Simulation summary

| formula | symmetry | case | functional | phonon frequency at 50% of cumulative κ<sub>lat</sub> (grain size 100 nm) [cm^-1] | phonon frequency at 90% of cumulative κ<sub>lat</sub> (grain size 100 nm) [cm^-1] |
|---|---|---|---|---|---|
| chalcopyrite CdSnSb<sub>2</sub> | - | at 600 K | r2SCAN+rVV10 | 32 | 93 |
| SrAcAl<sub>3</sub>O<sub>7</sub> | Cmm2, #35 | at 600 K | DFT (r2SCAN) | 61 | 420 |
| RbLaW<sub>2</sub>O<sub>8</sub> | C2/m, #12 | at 600 K | DFT (r2SCAN) | 49 | 437 |
| Ca<sub>3</sub>ZnMnO<sub>6</sub> | R-3c, #167 | at 600 K | r2SCAN+U | 90 | 401 |
| Ba<sub>2</sub>CuWO<sub>6</sub> | I4/mmm, #139 | at 600 K | DFT (r2SCAN) | 83 | 351 |
| perovskite RbUO<sub>3</sub> | - | at 600 K | r2SCAN+U | 118 | 323 |
| DyWB<sub>4</sub> | Pbam, #55 | at 300 K | DFT (r2SCAN) | 107 | 192 |
| BaBiSbO<sub>6</sub> | P-31c, #163 | at 300 K | DFT (r2SCAN) | 60 | 231 |